Calculated properties

| Formula | Symmetry | Theory | Re εr at 633 nm wavelength | Imaginary part of the relative permittivity at 633 nm |
|---|---|---|---|---|
| Rh₄ScSr₂Sb₃ | P-4m2 | r²SCAN | 3.1 | 11 |